{"compound": "Pt₂MnTa", "space_group": "#139", "method": "PET-OMat-S (machine-learned potential)", "volume of the unit cell [Å³]": 122.0, "number of atoms in the cell": 8, "volume per atom [Å³]": 15.26}
{"compound": "GeBiSbTe₄", "space_group": "#3", "method": "DFT (PBE)", "cell volume [Å³]": 474.9, "number of atoms in the cell": 14, "volume per atom [Å³]": 33.92}
{"compound": "Tl2Pu3TeO12", "space_group": "P-1", "method": "r2SCAN+U", "unit cell volume [Å³]": 344.3, "number of atoms in the cell": 18}
{"compound": "wolframite-type GaTaO4", "space_group": "P2/c", "method": "DFT (PBEsol)", "unit-cell volume (Z = 2) [Å³]": 127.7, "volume per atom [Å³]": 10.64}
{"compound": "Zn₂TlRb₃F₈", "space_group": "#164", "method": "r2SCAN meta-GGA", "unit-cell volume (Z = 1) [Å³]": 281.5}
{"compound": "Li5AuN2", "space_group": "P6/mmm", "method": "r2SCAN meta-GGA", "cell volume (Z = 1) [Å³]": 90.80, "volume per atom [Å³]": 11.35}
{"compound": "Hf₃SrRa₂O₉", "space_group": "#69", "method": "r2SCAN meta-GGA", "cell volume V [Å³]": 1756, "number of formula units Z": 8}
{"compound": "ScYN₂", "space_group": "#59", "method": "PET-OMat-S+D3(BJ) (machine-learned potential)", "cell volume [Å³]": 102.6, "number of formula units Z": 2}
{"compound": "Hf₂C", "space_group": "#166", "method": "DFT (PBEsol)", "volume of the unit cell (hexagonal axes, Z = 3) [Å³]": 143.1, "volume per atom [Å³]": 15.90}
{"compound": "AlGaN2", "space_group": "R-3m", "method": "SevenNet-l3i5 (machine-learned potential)", "unit-cell volume (hexagonal axes) [Å³]": 109.0, "number of atoms in the cell": 12}
{"compound": "Mo₄Ta", "space_group": "#139", "method": "HSE06 hybrid DFT", "cell volume (10 atoms) [Å³]": 158.8}
{"compound": "Al4HfC4", "space_group": "P-3m1", "method": "DFT (PBE)", "cell volume V (Z = 2) [Å³]": 213.9}
{"compound": "In₂GaNaI₆", "space_group": "#148", "method": "DFT (PBEsol)", "volume of the conventional unit cell (hexagonal axes, Z = 3) [Å³]": 1125}
{"compound": "Bi₄In₂CuNi", "space_group": "#156", "method": "DFT (PBEsol)", "conventional cell volume (8 atoms) [Å³]": 200.4}
{"compound": "NiAsS", "space_group": "#31", "method": "SevenNet-l3i5 (machine-learned potential)", "conventional cell volume [Å³]": 95.60, "number of formula units Z": 2, "volume per atom [Å³]": 15.93}
{"compound": "Bi2CuO4", "space_group": "P4/ncc", "method": "HSE06 hybrid DFT", "cell volume [Å³]": 429.0, "number of formula units Z": 4}
{"compound": "Li2CuAsS4", "space_group": "Pc", "method": "r2SCAN meta-GGA", "volume of the unit cell (16 atoms) [Å³]": 313.8}
{"compound": "In₂Te", "space_group": "#166", "method": "DFT (PBEsol)", "unit-cell volume (hexagonal axes, 18 atoms) [Å³]": 534.3}
{"compound": "C9H7Cl2NO", "space_group": "P-1", "method": "r2SCAN+rVV10", "cell volume (40 atoms) [Å³]": 423.6}
{"compound": "LaCo2Al9", "space_group": "I41/amd", "method": "r2SCAN meta-GGA", "volume of the conventional unit cell (Z = 4) [Å³]": 762.7, "volume per atom [Å³]": 15.89}
{"compound": "ScLa₅Sb₆", "space_group": "#12", "method": "r2SCAN meta-GGA", "cell volume (Z = 2) [Å³]": 808.4}
{"compound": "SnHfTe₄", "space_group": "#2", "method": "rVV10", "remark": "doubtful: it relaxed to a cell whose proportions differ from the given one's by over 8%", "unit cell volume [Å³]": 200.8, "number of atoms in the cell": 6}
{"compound": "CdCs₂SbH", "space_group": "#11", "method": "PET-OMat-S (machine-learned potential)", "volume of the conventional unit cell (Z = 2) [Å³]": 404.5}
{"compound": "Hf₃SeS", "space_group": "#63", "method": "r2SCAN meta-GGA", "unit cell volume (Z = 4) [Å³]": 414.9}
{"compound": "CaCdBi", "space_group": "I4/mmm", "method": "HSE06 hybrid DFT", "cell volume [Å³]": 343.9, "number of formula units Z": 4, "volume per atom [Å³]": 28.66}
{"compound": "GaAl2P2As", "space_group": "I-4m2", "method": "PET-OMat-S+D3(BJ) (machine-learned potential)", "unit cell volume (Z = 2) [Å³]": 252.4}
{"compound": "ReHfSi", "space_group": "#189", "method": "r2SCAN meta-GGA", "unit cell volume [Å³]": 140.7, "number of atoms in the cell": 9}
{"compound": "KO₃", "space_group": "#140", "method": "DFT (PBEsol)", "cell volume V [Å³]": 527.7, "number of atoms in the cell": 32}
{"compound": "La3Al", "space_group": "R-3m", "method": "r2SCAN meta-GGA", "unit cell volume (hexagonal axes, 36 atoms) [Å³]": 1117, "volume per atom [Å³]": 31.04}
{"compound": "A15 BiNb₃", "method": "r2SCAN meta-GGA", "unit cell volume (8 atoms) [Å³]": 153.4}
{"compound": "Ru", "space_group": "#166", "method": "PET-MAD-S 1.6 (machine-learned potential)", "cell volume (hexagonal axes) [Å³]": 121.9, "number of atoms in the cell": 9, "volume per atom [Å³]": 13.54}
{"compound": "Y₈Ge₃PSe₃", "space_group": "#166", "method": "r2SCAN+rVV10", "unit cell volume (hexagonal axes, Z = 3) [Å³]": 1157}